crystal & symmetry & method & result \\
\hline
Cu1 Ga2 Zr2 & P4/mbm & DFT-r2SCAN & Im ε_inter at ħω = 0.5 eV 50; Im ε_inter at ħω = 0.75 eV 28; Im ε_inter at ħω = 1 eV 26; Im ε_inter at ħω = 1.25 eV 26; Im ε_inter at ħω = 1.5 eV 29; Im ε_inter at ħω = 2 eV 22 \\
Li4Yb3Ge2N6 & C2/m & DFT-r2SCAN & Im ε_inter at ħω = 3 eV 1.5; Im ε_inter at ħω = 5 eV 5.9 \\
Y2Au5Al8Si2 & Cmmm & DFT-r2SCAN & Im ε_inter at ħω = 3 eV 14; Im ε_inter at ħω = 5 eV 7.1 \\
BaAg2BiP & P4/nmm & r2SCAN+rVV10 & Im ε_inter at ħω = 3 eV 16; Im ε_inter at ħω = 5 eV 6.2 \\
Ga1 Pd1 Sb1 & P42/mmc & DFT-r2SCAN & Im ε_inter at ħω = 0.5 eV 36; Im ε_inter at ħω = 0.75 eV 36; Im ε_inter at ħω = 1 eV 32; Im ε_inter at ħω = 1.25 eV 28; Im ε_inter at ħω = 1.5 eV 32; Im ε_inter at ħω = 2 eV 19 \\
In1 Ir2 Mg8 & C2/m & DFT-r2SCAN & Im ε_inter at ħω = 3 eV 9.1; Im ε_inter at ħω = 5 eV 3.2 \\
Bi3 Mg1 & Imm2 & r2SCAN+rVV10 & Im ε_inter at ħω = 3 eV 13; Im ε_inter at ħω = 5 eV 5.4 \\
Ag1 Sn1 Zn1 & I4/mmm & DFT-r2SCAN & Im ε_inter at ħω = 0.5 eV 55; Im ε_inter at ħω = 0.75 eV 50; Im ε_inter at ħω = 1 eV 54; Im ε_inter at ħω = 1.25 eV 59; Im ε_inter at ħω = 1.5 eV 31; Im ε_inter at ħω = 2 eV 21 \\
Co4 Ga3 Ti1 & I4/mmm & DFT-r2SCAN & Im ε_inter at ħω = 3 eV 18; Im ε_inter at ħω = 5 eV 9.0 \\
Sc5Ni2Al4 & Pbam & DFT-r2SCAN & Im ε_inter at ħω = 0.5 eV 59; Im ε_inter at ħω = 0.75 eV 36; Im ε_inter at ħω = 1 eV 35; Im ε_inter at ħω = 1.25 eV 29; Im ε_inter at ħω = 1.5 eV 23; Im ε_inter at ħω = 2 eV 19 \\
Hf1 Ir1 Mg1 Pt1 & F-43m & DFT-r2SCAN & Im ε_inter at ħω = 0.5 eV 106; Im ε_inter at ħω = 0.75 eV 60; Im ε_inter at ħω = 1 eV 24; Im ε_inter at ħω = 1.25 eV 13; Im ε_inter at ħω = 1.5 eV 11; Im ε_inter at ħω = 2 eV 6.7 \\
Ag1 Nb1 Zn2 & P4/mmm & DFT-r2SCAN & Im ε_inter at ħω = 0.5 eV 44; Im ε_inter at ħω = 0.75 eV 34; Im ε_inter at ħω = 1 eV 32; Im ε_inter at ħω = 1.25 eV 22; Im ε_inter at ħω = 1.5 eV 13; Im ε_inter at ħω = 2 eV 16 \\
Rh1 Ru1 Sb1 Ti1 & I-4m2 & DFT-r2SCAN & Im ε_inter at ħω = 0.5 eV 56; Im ε_inter at ħω = 0.75 eV 30; Im ε_inter at ħω = 1 eV 19; Im ε_inter at ħω = 1.25 eV 26; Im ε_inter at ħω = 1.5 eV 20; Im ε_inter at ħω = 2 eV 25 \\
Nb2 Ni1 Si2 & C2/m & DFT-r2SCAN & Im ε_inter at ħω = 3 eV 16; Im ε_inter at ħω = 5 eV 11 \\
La4As2PTe & P2/m & r2SCAN+rVV10 & Im ε_inter at ħω = 3 eV 7.6; Im ε_inter at ħω = 5 eV 7.7 \\
Al1 Au1 Ca1 Mg1 & Amm2 & DFT-r2SCAN & Im ε_inter at ħω = 0.5 eV 80; Im ε_inter at ħω = 0.75 eV 46; Im ε_inter at ħω = 1 eV 36; Im ε_inter at ħω = 1.25 eV 20; Im ε_inter at ħω = 1.5 eV 16; Im ε_inter at ħω = 2 eV 18 \\
Y3AgCd3Ga2 & P-62m & DFT-r2SCAN & Im ε_inter at ħω = 3 eV 12; Im ε_inter at ħω = 5 eV 7.2 \\
Al1 Ga2 Y2 & P4/mbm & DFT-r2SCAN & Im ε_inter at ħω = 3 eV 13; Im ε_inter at ħω = 5 eV 7.8 \\
Nb3 Ti1 & P4/mmm & DFT-r2SCAN & Im ε_inter at ħω = 0.5 eV 148; Im ε_inter at ħω = 0.75 eV 55; Im ε_inter at ħω = 1 eV 31; Im ε_inter at ħω = 1.25 eV 22; Im ε_inter at ħω = 1.5 eV 17; Im ε_inter at ħω = 2 eV 13 \\
In2 La1 Mg1 & Fm-3m & DFT-r2SCAN & Im ε_inter at ħω = 3 eV 14; Im ε_inter at ħω = 5 eV 3.7 \\
In7 Ir2 La1 & I4/mmm & DFT-r2SCAN & Im ε_inter at ħω = 0.5 eV 85; Im ε_inter at ħω = 0.75 eV 34; Im ε_inter at ħω = 1 eV 26; Im ε_inter at ħω = 1.25 eV 23; Im ε_inter at ħω = 1.5 eV 22; Im ε_inter at ħω = 2 eV 16 \\
HfCoGa5 & P4/mmm & DFT-r2SCAN & Im ε_inter at ħω = 0.5 eV 35; Im ε_inter at ħω = 0.75 eV 28; Im ε_inter at ħω = 1 eV 20; Im ε_inter at ħω = 1.25 eV 22; Im ε_inter at ħω = 1.5 eV 24; Im ε_inter at ħω = 2 eV 19 \\
Ni1 Se1 Te1 & P3m1 & r2SCAN+rVV10 & Im ε_inter at ħω = 0.5 eV 57; Im ε_inter at ħω = 0.75 eV 47; Im ε_inter at ħω = 1 eV 33; Im ε_inter at ħω = 1.25 eV 37; Im ε_inter at ħω = 1.5 eV 35; Im ε_inter at ħω = 2 eV 25 \\
Al2 Cu4 La3 & C2/m & DFT-r2SCAN & Im ε_inter at ħω = 0.5 eV 77; Im ε_inter at ħω = 0.75 eV 69; Im ε_inter at ħω = 1 eV 46; Im ε_inter at ħω = 1.25 eV 34; Im ε_inter at ħω = 1.5 eV 27; Im ε_inter at ħω = 2 eV 16 \\
Y2RuGa & P4/mmm & DFT-r2SCAN & Im ε_inter at ħω = 0.5 eV 16; Im ε_inter at ħω = 0.75 eV 18; Im ε_inter at ħω = 1 eV 15; Im ε_inter at ħω = 1.25 eV 22; Im ε_inter at ħω = 1.5 eV 28; Im ε_inter at ħω = 2 eV 18 \\
Al2 Pd3 Zn3 & P-62m & DFT-r2SCAN & Im ε_inter at ħω = 3 eV 8.6; Im ε_inter at ħω = 5 eV 7.4 \\
ZrPd5Ga2 & I4/mmm & DFT-r2SCAN & Im ε_inter at ħω = 3 eV 21; Im ε_inter at ħω = 5 eV 7.6 \\
Cu1 La2 N2 & I4/mmm & DFT-r2SCAN & Im ε_inter at ħω = 0.5 eV 11; Im ε_inter at ħω = 0.75 eV 10; Im ε_inter at ħω = 1 eV 6.6; Im ε_inter at ħω = 1.25 eV 3.4; Im ε_inter at ħω = 1.5 eV 2.0; Im ε_inter at ħω = 2 eV 5.1 \\
ScCoB2 & Pnma & DFT-r2SCAN & Im ε_inter at ħω = 3 eV 14; Im ε_inter at ħω = 5 eV 9.4 \\
Mg1 Rh4 Si6 & I-42m & DFT-r2SCAN & Im ε_inter at ħω = 0.5 eV 15; Im ε_inter at ħω = 0.75 eV 24; Im ε_inter at ħω = 1 eV 19; Im ε_inter at ħω = 1.25 eV 15; Im ε_inter at ħω = 1.5 eV 12; Im ε_inter at ħω = 2 eV 12 \\
Au3 Ba2 Sb4 Sn1 & P-4m2 & r2SCAN+rVV10 & Im ε_inter at ħω = 0.5 eV 35; Im ε_inter at ħω = 0.75 eV 17; Im ε_inter at ħω = 1 eV 21; Im ε_inter at ħω = 1.25 eV 19; Im ε_inter at ħω = 1.5 eV 19; Im ε_inter at ħω = 2 eV 19 \\
Mn3Ir & P63/mmc & DFT-r2SCAN & Im ε_inter at ħω = 3 eV 19; Im ε_inter at ħω = 5 eV 9.2 \\